Computed values

When MnFeSiO4 (Cmc21) is calculated with r2SCAN+U (remark: the magnetic order is undecided), the magnetic moment is 4.00 μB per formula unit.
When Na2Si2O5 (P21/c) is calculated with DFT (r2SCAN), the magnetic moment is 0.00 μB per formula unit.